Simulation summary

cubic Ag7Pd (Fm-3m, No. 225)
functional: r²SCAN
unscreened plasma energy ħω_pl: 6.6 eV
r.m.s. band velocity at the Fermi level: 1.21 ×10⁶ m/s
sum of the spin-up and spin-down DOS at the Fermi energy: 0.20 per eV per atom
λ: 0.09
transport electron-phonon coupling constant: 0.08
phonon energy at which the cumulative transport electron-phonon coupling reaches half its total: 14 meV

orthorhombic BaF5Ga (P2_12_12_1, No. 19)
functional: an optimally tuned hybrid (PBE-based)
optimally tuned α_SR: 42.5 %
spread of the WF selected for tuning: 0.62 Å²

amorphous SnO2, C on O's site, mean over sites
functional: r²SCAN
remark: the same calculation in HSE06 failed its lab check; a learned potential made the glass; only 1 of 6 sites gave a value
(2+/+) thermodynamic transition level above the valence band edge: 2.44 eV
(+/0) thermodynamic transition level above the valence band edge: 1.63 eV

CsNpSiS4 (P-1)
functional: HSE06
calculated direct band gap: 3.19 eV

cubic F6LiMoRb2 (Fm-3m, No. 225), on the lattice of K2LiMoF6
functional: r2SCAN+D3(BJ)
calculated band gap: 2.89 eV

tetragonal Co2LaSbSn (P4/nmm, No. 129)
functional: r²SCAN
shortest Co–Sb bond length: 2.49 angstrom
shortest Co–Sn bond length: 2.57 angstrom
shortest La–Co bond length: 3.30 angstrom

β-Al0.75In0.25GaO3/β-AlIn0.5Ga0.5O3 heterojunction on β-AlIn0.5Ga0.5O3(010)
functional: a dielectric-dependent hybrid + spin-orbit coupling
band offset CBM(second layer) − CBM(first layer): -0.440 eV
calculated band gap of the first layer: 5.47 eV
calculated band gap of the second layer: 5.14 eV

beta-Ga2O3 (C2/m, No. 12), nearest-neighbor C_{O}–Fe_{Ga} pair
functional: r²SCAN
remark: the host may rearrange around C_O–Fe_Ga(+6); C_O–Fe_Ga(+6) may not be converged; the host may rearrange around C_O–Fe_Ga(+5); C_O–Fe_Ga(+5) may not be converged
(6+/5+) thermodynamic transition level above the valence band edge: 0.92 eV

orthorhombic AlO4Ta (Pbcn, No. 60)
functional: r²SCAN
vibrational free energy at 50 K: 80 meV/atom
vibrational free energy at 100 K: 80 meV/atom
vibrational free energy at 200 K: 74 meV/atom
vibrational free energy at 298 K: 62 meV/atom
vibrational free energy at 600 K: -7 meV/atom
vibrational free energy at 1000 K: -153 meV/atom

GaTeCl (Pnnm), Ga on Te's site
functional: r2SCAN+rVV10 with HSE06 band edges
remark: further charges may be stable; From another starting structure this defect rearranged the whole cell, so a lower form exists, its energies are upper limits, and its levels may be wrong
no-phonon line energy for hole trapping by the defect in charge state 0: 1.55 eV
lattice relaxation energy for hole capture by the 0 charge state: 0.92 eV
average phonon energy for hole capture in charge state 0: 13 meV
lower limit of the Huang-Rhys parameter for hole capture at q = 0: 69.4
classical hole capture barrier from the configuration coordinate diagram (initial charge 0): 0.11 eV
emission peak energy for radiative hole capture in charge state 0: 0.62 eV

orthorhombic ordered Cs0.2Na0.8Cl (Immm, No. 71)
functional: LDA
cell volume per atom: 24.6 Å^3/atom

monoclinic C2Cr2La2N (C2/m, No. 12)
functional: r²SCAN
mean Bader charge on lanthanum atoms: 1.46 e
mean Bader charge on chromium atoms: 1.05 e
mean Bader charge on carbon atoms: -1.69 e
mean Bader charge on nitrogen atoms: -1.65 e

hexagonal Hf2N2Se (P6_3/mmc, No. 194)
functional: PBEsol
polarization-averaged long-wavelength refractive index: 3.116

orthorhombic K2MoO8PYb (Ibca, No. 73)
functional: r²SCAN
Yb magnetic moment: 0.95 μB

rhombohedral AlCMo2 (R3m, No. 160)
functional: r²SCAN
unscreened plasma energy ħω_pl: 5.1 eV
r.m.s. band velocity at the Fermi level: 0.55 ×10⁶ m/s
sum of the spin-up and spin-down DOS at the Fermi energy: 0.44 per eV per atom
λ: 0.38
transport electron-phonon coupling constant: 0.41
phonon energy at which the cumulative transport electron-phonon coupling reaches half its total: 23 meV

amorphous aluminum germanium silicon oxide (Ge/(Al+Ge+Si) = 0.4, Si/(Al+Ge+Si) = 0.05)
functional: r2SCAN+rVV10
remark: a learned potential made the glass
minimum thermal conductivity at room temperature (Cahill-Pohl model): 1.1 W m⁻¹ K⁻¹
Cahill-Pohl minimum thermal conductivity at high temperature: 1.3 W m⁻¹ K⁻¹
v_L: 5.96 km s⁻¹
transverse sound velocity: 3.35 km s⁻¹

HfSSe/Mo0.75W0.25Se2 bilayer
functional: r2SCAN+rVV10
binding energy per unit area: 15.65 meV/Å²
interlayer spacing: 3.516 angstrom
potential step due to the interface dipole: 0.053 eV

tetragonal Al6NbW (P4/mmm, No. 123)
functional: r²SCAN
real relative permittivity (n² − k²) at 633 nm: 22
imaginary part of the dielectric function at 633 nm: 25

hexagonal IO6RbSn (P6_322, No. 182), electrons
functional: HSE06 + spin-orbit coupling
max. power factor/τ (T = 300 K): 3.3 ×10¹⁰ W/(m K² s)
max. power factor/τ (T = 600 K): 8.8 ×10¹⁰ W/(m K² s)
max. power factor/τ (T = 900 K): 15 ×10¹⁰ W/(m K² s)

orthorhombic FNSi (Pmn2_1, No. 31)
functional: r2SCAN and r2SCAN+rVV10
remark: signs depend on the cell's orientation
ionic Pockels tensor component r13^ion: 0.61 pm/V
ionic Pockels tensor component r51^ion: 0.38 pm/V
ionic Pockels tensor component r23^ion: 0.25 pm/V
ionic Pockels tensor component r42^ion: 0.00 pm/V

Fm-3m ThSe(100)/P4/nmm BaHCl(001) interface
functional: r2SCAN+rVV10
shortest interfacial contact distance: 2.93 angstrom
interface dipole potential step ΔV: 0.153 eV

SrNi4Al8 (I4/mmm)
functional: r²SCAN
electronic density of states at the Fermi level N(E_F): 0.29 per eV per atom

trigonal Co3Fe2Ga (P-3m1, No. 164)
functional: r²SCAN
maximum local magnetic moment: 3.00 μB
spontaneous magnetization: 1.71 T
abs(P(E_F)): 63 %
magnetic energy difference ΔE = E_other − E_FM (lowest-energy other order): 116 meV per magnetic atom

β-Al2O5Ti (Cmcm, No. 63), +2.4% biaxial strain in the (001) plane
functional: r²SCAN
hole effective mass (harmonic mean over directions): 0.997 m_e
mean in-plane stress σ_∥ (positive = tensile): 9.024 GPa

TaNi2Rh (Amm2)
functional: r²SCAN
ratio of the second-largest to the largest principal plasma energy: 0.95
solar-weighted absorptance of a planar surface: 40 %
T_vis (daylight, 10 nm thick film): 11 %
quasi-static Q_LSPR (−ε_1/ε_2) at 633 nm: 0.00
power reflection coefficient at 633 nm: 60 %
polarization contrast in reflectance at 633 nm: 3 points

Fm-3m PrH2(111) on Pnma TaVO5(010)
functional: r2SCAN+rVV10
remark: this method failed a lab check: work of separation
work of interfacial separation: 1.63 J/m2

I4_1/a SrMoO4(001)/I4/mmm Sr3Ti2O7(001) interface
functional: r2SCAN+rVV10
work of interfacial separation: 0.84 J/m2
shortest interfacial contact distance: 2.48 angstrom
interface dipole potential step ΔV: 1.37 eV

orthorhombic GeSbTi6 (Amm2, No. 38), 1 + 1 superlattice
functional: PBEsol
cell volume per atom: 16.3 Å^3/atom

triclinic C16H20CoMo6N6O22 (P-1, No. 2)
functional: r2SCAN+rVV10
Co magnetic moment: 2.57 μB

monoclinic BaCaF7Fe (P2/c, No. 13)
functional: r2SCAN+U shifted to the HSE06 gap
refractive index n (λ → ∞): 1.53
ε_∞: 2.35
n(589 nm): 1.55
birefringence Δn at long wavelengths: 0.016
birefringence (λ = 589 nm): 0.017
Abbe's number: 63

Ba3ZrNb5O12 (P4/nmm)
functional: r²SCAN
calculated band gap: 0.00 eV

trigonal C2SiZr (P3m1, No. 156), -1.2% biaxial strain in the (0001) plane
functional: r2SCAN0
calculated minimum vertical band gap: 2.031 eV